BaAg$_2$SiS$_2$Te$_2$ [C2] (+2.4% biaxial strain in the (001) plane, other dimensions held) was studied in SevenNet-l3i5 (machine-learned potential), where its E$_{strain}$ equals 5.538 meV atom⁻¹ and its ⟨σ$_∥$⟩ (tension positive) equals 1.258 GPa.